In₃AlN₄ (space group No. 156) by MACE-MPA-0 (machine-learned potential) => cell volume 117.9 Å³, number of formula units Z 1
face-centered cubic molybdenum by DFT (PBE) => volume of the unit cell (4 atoms) 64.31 Å³